Calculated properties

| compound | symmetry | method | formation energy from the elements [eV atom⁻¹] |
|---|---|---|---|
| LaNbO₃ | P1 | r²SCAN | -3.22 |
| Ir2Pt6BeSi3 | P-4m2 | r²SCAN | -0.73 |
| Mg2PtAg | Cmmm | r²SCAN+SOC | -0.52 |
| I₄NaPu | C2/m | r²SCAN+rVV10 | -1.41 |
| GaMoNi₂ | P4/mmm | RPA@r²SCAN | -0.17 |
| CaLa | P-6m2 | PET-OMat-S (machine-learned potential) | 0.07 |
| Co₁₀IrNi₂Rh | Pm | PBEsol | 0.07 |
| Ag₂CdS₂ | P2₁/c | PBEsol | -0.19 |